r2SCAN meta-GGA gives Ca4PtIn (space group C2/c) an average volume per atom of 30.0 A^3/atom.
r2SCAN+rVV10 predicts that Ca(O2)2 (space group I41/amd) has an average volume per atom of 12.7 A^3/atom.
r2SCAN meta-GGA gives Sr4Pd5PtP6 (space group Immm) an average volume per atom of 19.1 A^3/atom.
DFT (PBEsol) predicts that Li2CdSiSe2STe (space group Cm) has an average volume per atom of 23.8 A^3/atom.